First-principles data

## tetragonal ScCoIn₅ (space group #123)
DFT-r2SCAN results
imaginary part of the interband dielectric function at 0.5 eV: 38
imaginary part of the interband dielectric function at 0.75 eV: 29
imaginary part of the interband dielectric function at 1 eV: 29
imaginary part of the interband dielectric function at 1.25 eV: 27
imaginary part of the interband dielectric function at 1.5 eV: 27
imaginary part of the interband dielectric function at 2 eV: 37

## orthorhombic Y₄IrSe₂S (space group #74)
DFT-r2SCAN results
imaginary part of the interband dielectric function at 0.5 eV: 43
imaginary part of the interband dielectric function at 0.75 eV: 22
imaginary part of the interband dielectric function at 1 eV: 7.4
imaginary part of the interband dielectric function at 1.25 eV: 4.9
imaginary part of the interband dielectric function at 1.5 eV: 4.1
imaginary part of the interband dielectric function at 2 eV: 2.5

## orthorhombic Ni₆Be₅B (space group #65)
DFT-r2SCAN results
imaginary part of the interband dielectric function at 0.5 eV: 48
imaginary part of the interband dielectric function at 0.75 eV: 24
imaginary part of the interband dielectric function at 1 eV: 17
imaginary part of the interband dielectric function at 1.25 eV: 14
imaginary part of the interband dielectric function at 1.5 eV: 13
imaginary part of the interband dielectric function at 2 eV: 14

## Cu2Zn3 (space group Imma)
DFT-r2SCAN results
imaginary part of the interband dielectric function at 3 eV: 9.8
imaginary part of the interband dielectric function at 5 eV: 4.8

## monoclinic Nb₃WB₄ (space group #6)
DFT-r2SCAN results
imaginary part of the interband dielectric function at 3 eV: 15
imaginary part of the interband dielectric function at 5 eV: 13

## tetragonal Nb₂Cu₂GeSi (space group #99)
DFT-r2SCAN results
imaginary part of the interband dielectric function at 0.5 eV: 55
imaginary part of the interband dielectric function at 0.75 eV: 49
imaginary part of the interband dielectric function at 1 eV: 40
imaginary part of the interband dielectric function at 1.25 eV: 35
imaginary part of the interband dielectric function at 1.5 eV: 25
imaginary part of the interband dielectric function at 2 eV: 22

## CrCoRh2 (space group Pmmm)
DFT-r2SCAN results
imaginary part of the interband dielectric function at 3 eV: 20
imaginary part of the interband dielectric function at 5 eV: 6.3

## Ca2Rh2Ge (space group C2/c)
DFT-r2SCAN results
imaginary part of the interband dielectric function at 3 eV: 10
imaginary part of the interband dielectric function at 5 eV: 4.9

## tetragonal Sc₂AuAl (space group #123)
DFT-r2SCAN results
imaginary part of the interband dielectric function at 0.5 eV: 30
imaginary part of the interband dielectric function at 0.75 eV: 26
imaginary part of the interband dielectric function at 1 eV: 30
imaginary part of the interband dielectric function at 1.25 eV: 24
imaginary part of the interband dielectric function at 1.5 eV: 23
imaginary part of the interband dielectric function at 2 eV: 18

## tetragonal Sc₂IrPt (space group #123)
DFT-r2SCAN results
imaginary part of the interband dielectric function at 0.5 eV: 55
imaginary part of the interband dielectric function at 0.75 eV: 42
imaginary part of the interband dielectric function at 1 eV: 24
imaginary part of the interband dielectric function at 1.25 eV: 22
imaginary part of the interband dielectric function at 1.5 eV: 16
imaginary part of the interband dielectric function at 2 eV: 9.2

## LaCoNiP2 (space group I-4m2)
DFT-r2SCAN results
imaginary part of the interband dielectric function at 0.5 eV: 55
imaginary part of the interband dielectric function at 0.75 eV: 39
imaginary part of the interband dielectric function at 1 eV: 25
imaginary part of the interband dielectric function at 1.25 eV: 20
imaginary part of the interband dielectric function at 1.5 eV: 17
imaginary part of the interband dielectric function at 2 eV: 14

## tetragonal CaMnIn₅ (space group #123)
DFT-r2SCAN results
imaginary part of the interband dielectric function at 3 eV: 10
imaginary part of the interband dielectric function at 5 eV: 4.9

## monoclinic Sc₃PtSi₃ (space group #12)
DFT-r2SCAN results
imaginary part of the interband dielectric function at 0.5 eV: 62
imaginary part of the interband dielectric function at 0.75 eV: 48
imaginary part of the interband dielectric function at 1 eV: 30
imaginary part of the interband dielectric function at 1.25 eV: 15
imaginary part of the interband dielectric function at 1.5 eV: 15
imaginary part of the interband dielectric function at 2 eV: 15

## cubic NiRhZnSn (space group #216)
DFT-r2SCAN results
imaginary part of the interband dielectric function at 0.5 eV: 23
imaginary part of the interband dielectric function at 0.75 eV: 8.1
imaginary part of the interband dielectric function at 1 eV: 7.5
imaginary part of the interband dielectric function at 1.25 eV: 8.6
imaginary part of the interband dielectric function at 1.5 eV: 10
imaginary part of the interband dielectric function at 2 eV: 10

## SrPdGe (space group I41md)
DFT-r2SCAN results
imaginary part of the interband dielectric function at 3 eV: 5.7
imaginary part of the interband dielectric function at 5 eV: 4.2

## Hf3Rh2Sn3 (space group P-62m)
DFT-r2SCAN results
imaginary part of the interband dielectric function at 3 eV: 20
imaginary part of the interband dielectric function at 5 eV: 11

## orthorhombic Ca₅Ga₆ (space group #65)
DFT-r2SCAN results
imaginary part of the interband dielectric function at 3 eV: 9.7
imaginary part of the interband dielectric function at 5 eV: 5.9

## rhombohedral Sr₂Pd₆Si (space group #166)
DFT-r2SCAN results
imaginary part of the interband dielectric function at 0.5 eV: 41
imaginary part of the interband dielectric function at 0.75 eV: 34
imaginary part of the interband dielectric function at 1 eV: 23
imaginary part of the interband dielectric function at 1.25 eV: 17
imaginary part of the interband dielectric function at 1.5 eV: 22
imaginary part of the interband dielectric function at 2 eV: 16

## tetragonal Er₄Co₃Ga₁₆ (space group #123)
DFT-r2SCAN results
imaginary part of the interband dielectric function at 0.5 eV: 34
imaginary part of the interband dielectric function at 0.75 eV: 31
imaginary part of the interband dielectric function at 1 eV: 40
imaginary part of the interband dielectric function at 1.25 eV: 38
imaginary part of the interband dielectric function at 1.5 eV: 37
imaginary part of the interband dielectric function at 2 eV: 30

## Sr2AgAl3 (space group Cm)
DFT-r2SCAN results
imaginary part of the interband dielectric function at 0.5 eV: 35
imaginary part of the interband dielectric function at 0.75 eV: 30
imaginary part of the interband dielectric function at 1 eV: 24
imaginary part of the interband dielectric function at 1.25 eV: 22
imaginary part of the interband dielectric function at 1.5 eV: 29
imaginary part of the interband dielectric function at 2 eV: 23

## Rh2ZnAl (space group P4/mmm)
DFT-r2SCAN results
imaginary part of the interband dielectric function at 3 eV: 12
imaginary part of the interband dielectric function at 5 eV: 4.1

## tetragonal Ti₃Ru₂ (space group #123)
DFT-r2SCAN results
imaginary part of the interband dielectric function at 3 eV: 26
imaginary part of the interband dielectric function at 5 eV: 13

## Ta4NbIn (space group C2/m)
DFT-r2SCAN results
imaginary part of the interband dielectric function at 0.5 eV: 79
imaginary part of the interband dielectric function at 0.75 eV: 56
imaginary part of the interband dielectric function at 1 eV: 46
imaginary part of the interband dielectric function at 1.25 eV: 38
imaginary part of the interband dielectric function at 1.5 eV: 34
imaginary part of the interband dielectric function at 2 eV: 25

## hexagonal Hf₂RuGa₃ (space group #194)
DFT-r2SCAN results
imaginary part of the interband dielectric function at 3 eV: 16
imaginary part of the interband dielectric function at 5 eV: 12

## Tl2GaF8 (space group C2/m)
DFT-r2SCAN results
imaginary part of the interband dielectric function at 0.5 eV: 4.0
imaginary part of the interband dielectric function at 0.75 eV: 7.9
imaginary part of the interband dielectric function at 1 eV: 2.0
imaginary part of the interband dielectric function at 1.25 eV: 0.53
imaginary part of the interband dielectric function at 1.5 eV: 0.17
imaginary part of the interband dielectric function at 2 eV: 0.02

## rhombohedral Sn₂Te₂Se (space group #166)
r2SCAN+rVV10 results
imaginary part of the interband dielectric function at 3 eV: 18
imaginary part of the interband dielectric function at 5 eV: 7.6

## tetragonal ScTiCu₄GaAl (space group #123)
DFT-r2SCAN results
imaginary part of the interband dielectric function at 3 eV: 14
imaginary part of the interband dielectric function at 5 eV: 13

## tetragonal ThOs₂Ge₂ (space group #139)
DFT-r2SCAN results
imaginary part of the interband dielectric function at 3 eV: 14
imaginary part of the interband dielectric function at 5 eV: 12

## MoNi3P2 (space group Pmc21)
DFT-r2SCAN results
imaginary part of the interband dielectric function at 0.5 eV: 44
imaginary part of the interband dielectric function at 0.75 eV: 55
imaginary part of the interband dielectric function at 1 eV: 39
imaginary part of the interband dielectric function at 1.25 eV: 29
imaginary part of the interband dielectric function at 1.5 eV: 25
imaginary part of the interband dielectric function at 2 eV: 21

## hexagonal TbPtIn (space group #189)
DFT-r2SCAN results
imaginary part of the interband dielectric function at 0.5 eV: 38
imaginary part of the interband dielectric function at 0.75 eV: 26
imaginary part of the interband dielectric function at 1 eV: 23
imaginary part of the interband dielectric function at 1.25 eV: 18
imaginary part of the interband dielectric function at 1.5 eV: 19
imaginary part of the interband dielectric function at 2 eV: 18

## monoclinic Cu₃Zn₄Al (space group #12)
DFT-r2SCAN results
imaginary part of the interband dielectric function at 3 eV: 14
imaginary part of the interband dielectric function at 5 eV: 5.4

## monoclinic NiAuBi₃ (space group #11)
r2SCAN+rVV10 results
imaginary part of the interband dielectric function at 0.5 eV: 53
imaginary part of the interband dielectric function at 0.75 eV: 52
imaginary part of the interband dielectric function at 1 eV: 52
imaginary part of the interband dielectric function at 1.25 eV: 40
imaginary part of the interband dielectric function at 1.5 eV: 38
imaginary part of the interband dielectric function at 2 eV: 27